Simulation summary

La4Co2Ag5 (space group P2/m)
functional: r²SCAN
bulk resistivity times mean free path along the axis where the product is largest: 29.9 ×10⁻¹⁶ Ω m²
transport spin polarisation: 41 %

ScRuPtZn (space group Pmmm)
functional: r²SCAN
bulk resistivity times mean free path along the axis where the product is largest: 20.0 ×10⁻¹⁶ Ω m²